First-principles data

Fr8Pd4Bi3Sb (Imm2) | PET-MAD-S 1.6 (machine-learned potential) | unit cell volume (Z = 2): 1340 Å³
θ-TaN (P-6m2) | DFT (LDA) | unit cell volume (2 atoms): 20.79 Å³
tetragonal MgSn3O4 (I4mm) | r2SCAN+rVV10 | unit cell volume: 268.6 Å³ | number of atoms in the cell: 16 | volume per atom: 16.79 Å³
cubic HfOS (P213) | DFT (PBEsol) | unit cell volume: 178.4 Å³ | number of formula units Z: 4 | volume per atom: 14.87 Å³
tetragonal WP (I41md) | rMS-RPBEl | unit cell volume (Z = 4): 115.4 Å³ | volume per atom: 14.43 Å³
Fe2Pd (Cmmm) | HISS | unit cell volume: 172.8 Å³ | number of atoms in the cell: 12 | volume per atom: 14.40 Å³
monoclinic Br2ICl (C2/m) | rev-vdW-DF2 | unit cell volume: 512.6 Å³ | number of atoms in the cell: 16
hexagonal Li3PO4 (P63mc) | r2SCAN+rVV10 | unit cell volume: 151.5 Å³ | number of formula units Z: 2
Al2SiS (I-42d) | DFT (r2SCAN) | unit cell volume (16 atoms): 346.4 Å³ | volume per atom: 21.65 Å³
tetragonal SrCu9Ge4 (I4/mcm) | DFT (r2SCAN) | unit cell volume (56 atoms): 801.9 Å³
monoclinic NiV3O8 (C2) | r2SCAN+U | unit cell volume (Z = 2): 463.0 Å³
CuInSe2 (Amm2) | MACE-MPA-0 (machine-learned potential) | unit cell volume: 813.7 Å³ | number of formula units Z: 8